Simulation summary

DFT (PBEsol) predicts that Be$_{2}$MgAs$_{2}$ (P$\bar{3}$m1, #164) has a 298.15 K entropy of 122.40 J/(mol K).
r2SCAN meta-GGA gives GaAg$_{2}$BS$_{4}$ (I$\bar{4}$, #82) a lowest optical phonon frequency at Γ (imaginary shown as negative) of 32.48 cm-1, an isotropically averaged linear thermal expansion coefficient (TEC) at 300 K of 7.411 ×10⁻⁶ K⁻¹, an average Grüneisen parameter at 300 K of 0.943, a C$_{p}$(300 K) of 172.16 J/(mol K) and a 298.15 K entropy of 239.28 J/(mol K).
r2SCAN, quasi-harmonic to first order, at constant pressure, with the electrons' part, if any gives Al$_{2}$GeTe (I$\bar{4}$2d, #122) a heat capacity at constant pressure at 300 K (r2SCAN) of 91.2 J/(mol K).
PBEsol+DMFT gives Mo2Al3 (I4/mmm) (at 6 GPa) an electronic specific-heat coefficient γ of 6.665 mJ/(mol K²).